formula & space group & method & remark & result \\
\hline
F$_{6}$MnSr & No. 163 & r²SCAN+U & - & unit-cell volume (16 atoms) 231.7 Å³ \\
Cu$_{5}$GeP & No. 123 & r²SCAN & - & unit-cell volume (Z = 1) 90.09 Å³; volume per atom 12.87 Å³ \\
NNbTi$_{3}$ & No. 221 & PET-OMat-S (machine-learned potential) & - & unit-cell volume (5 atoms) 73.28 Å³ \\
AgAuNb & No. 67 & HISS & - & unit-cell volume (12 atoms) 210.1 Å³ \\
GaIrTi & No. 194 & MS-B86bl & - & unit-cell volume 88.14 Å³; number of atoms in the cell 6 \\
AuC$_{4}$Cs$_{3}$N$_{4}$ & No. 161 & PET-MAD-S 1.6 (machine-learned potential) & - & unit-cell volume (hexagonal axes) 1807 Å³; number of formula units Z 6 \\
PtSe$_{2}$ & No. 166 & r²SCAN+rVV10 & - & unit-cell volume (hexagonal axes) 203.8 Å³; number of atoms in the cell 9 \\
InY$_{2}$Zn & No. 123 & vdW-DF-cx & - & unit-cell volume (4 atoms) 94.84 Å³; volume per atom 23.71 Å³ \\
AgIn$_{2}$Sr & No. 166 & PBEsol & - & unit-cell volume (hexagonal axes, Z = 3) 329.5 Å³ \\
Ti5V14O24 & P-3m1 & r²SCAN+U & - & unit-cell volume 467.4 Å³; number of formula units Z 1 \\
CsNbS$_{3}$ & No. 38 & r²SCAN & doubtful: it relaxed to a cell whose proportions differ from the given one's by over 8% & unit-cell volume (Z = 2) 301.9 Å³; volume per atom 30.19 Å³ \\
EuLi$_{2}$N$_{2}$NbO$_{2}$ & No. 42 & r²SCAN & - & unit-cell volume 384.0 Å³; number of atoms in the cell 32; volume per atom 12.00 Å³ \\
PbPd$_{4}$Si & No. 59 & MACE-MPA-0 (machine-learned potential) & - & unit-cell volume (Z = 2) 202.0 Å³ \\
Cs$_{3}$Fr$_{2}$H$_{6}$Rb & No. 8 & r²SCAN & - & unit-cell volume 772.2 Å³; number of formula units Z 2; volume per atom 32.18 Å³ \\
AsTl & No. 186 & r²SCAN+rVV10 & - & unit-cell volume (Z = 2) 120.9 Å³ \\
BaP$_{3}$ & No. 14 & LDA & - & unit-cell volume (16 atoms) 377.7 Å³ \\
Cs$_{2}$H$_{3}$K & No. 123 & r²SCAN+rVV10 & - & unit-cell volume 145.3 Å³; number of atoms in the cell 6; volume per atom 24.21 Å³ \\
AlAu$_{2}$Cu & No. 123 & PBEsol & - & unit-cell volume 59.82 Å³; number of formula units Z 1 \\
V6IrCo & Pm-3 & r²SCAN & - & unit-cell volume (Z = 1) 103.4 Å³ \\
FZr & No. 131 & SevenNet-0 (machine-learned potential) & - & unit-cell volume 70.40 Å³; number of atoms in the cell 4 \\
CaCs$_{2}$F$_{6}$Hg & No. 225 & r²SCAN+rVV10 & - & unit-cell volume (40 atoms) 740.0 Å³; volume per atom 18.50 Å³ \\
NbSe$_{2}$Sn$_{2}$ & No. 194 & rev-vdW-DF2 & - & unit-cell volume 244.1 Å³; number of formula units Z 2 \\
Br$_{2}$Tl & No. 52 & r²SCAN+rVV10 & - & unit-cell volume (Z = 8) 844.8 Å³ \\
AgSc$_{2}$Sn & No. 225 & rev-vdW-DF2 & - & unit-cell volume 340.5 Å³; number of formula units Z 4 \\